Calculated properties

MnGeSe3 (P21/m); r2SCAN+rVV10; highest phonon frequency 261 cm-1; mean phonon frequency 142 cm-1; Debye temperature of the mean phonon frequency 273 K; widest phonon gap 28 cm-1; zero point energy 26.4 meV/atom; isochoric specific heat at 298 K 0.327 J/(g K)
Sr6CdHfB6O18 (R-3); DFT (r2SCAN); highest phonon frequency 1372 cm-1; highest longitudinal phonon frequency at gamma 1372 cm-1; mean phonon frequency 463 cm-1; Debye temperature of the mean phonon frequency 887 K; widest phonon gap 198 cm-1; zero point energy 86.0 meV/atom